Simulation summary

- FeSb₃O₆ in Ia-3: r2SCAN+U+rVV10 volume of the unit cell 1134 Å³, number of atoms in the cell 80, volume per atom 14.17 Å³